Within DFT (r2SCAN), orthorhombic barium tritelluride (space group Cmcm, orthorhombic) is found to have a volume of the unit cell (16 atoms) of 667.9 Å³ and a volume per atom of 41.74 Å³.
36H-silicon carbide was studied in r²SCAN+rVV10, where its volume of the unit cell (72 atoms) equals 741.6 Å³.
monoclinic In$_4$B (space group C2/m, monoclinic) was studied in DFT (r2SCAN), where its unit cell volume equals 2723 Å³ and its number of atoms in the cell equals 120.
Within SevenNet-l3i5 (machine-learned potential), SrO4 (space group C2/c) is found to have a cell volume V of 256.6 Å³ and a number of atoms in the cell of 20.
Within MACE-MPA-0 (machine-learned potential), tetragonal BaCu$_2$SiS$_4$ (space group I$\bar{4}$2m, tetragonal) is found to have a volume of the unit cell of 342.3 Å³, a number of atoms in the cell of 16 and a volume per atom of 21.40 Å³.
Within GFN1-xTB (tight binding), rhombohedral Al$_4$P$_3$As (space group R3m, rhombohedral) is found to have a cell volume (hexagonal axes) of 514.7 Å³ and a number of formula units Z of 3.
Within revPBE, trigonal MgPbSe$_2$ (space group P3m1, trigonal) is found to have a unit cell volume (Z = 1) of 135.6 Å³.
Ta3N5 (space group Cmcm) was studied in MS2, where its volume of the unit cell (Z = 4) equals 406.4 Å³ and its volume per atom equals 12.70 Å³.
NiAl5 (space group P-3m1) was studied in DFT (PBEsol), where its cell volume (Z = 1) equals 88.97 Å³.
Within DFT (PBEsol), monoclinic Zn$_2$PbSeS$_3$ (space group Cm, monoclinic) is found to have a unit cell volume (Z = 2) of 322.2 Å³ and a volume per atom of 23.01 Å³.
Within revPBE+D3, O'3-sodium nickelate (space group C2/m, monoclinic) is found to have a unit-cell volume of 79.20 Å³, a number of atoms in the cell of 8 and a volume per atom of 9.900 Å³.
Ca2ZnP2 (space group P63/mmc) was studied in DFT (r2SCAN), where its unit cell volume equals 221.8 Å³ and its number of formula units Z equals 2.
monoclinic SrAg$_2$PbGe (space group C2, monoclinic) was studied in PET-MAD-S 1.6 (machine-learned potential), where its volume of the conventional unit cell equals 246.6 Å³, its number of formula units Z equals 2 and its volume per atom equals 24.66 Å³.
hexagonal NbSnS$_4$ (space group P$\bar{6}$m2, hexagonal) was studied in r²SCAN+rVV10, where its volume of the conventional unit cell equals 127.1 Å³ and its number of atoms in the cell equals 6.
Within DFT (r2SCAN), tetragonal Cs$_2$AgGeBr$_4$Cl$_2$ (space group I4/mmm, tetragonal) is found to have a unit cell volume (20 atoms) of 616.6 Å³.
Within DFT (PBE), PtPb (space group P63/mmc) is found to have a unit-cell volume of 93.79 Å³, a number of formula units Z of 2 and a volume per atom of 23.45 Å³.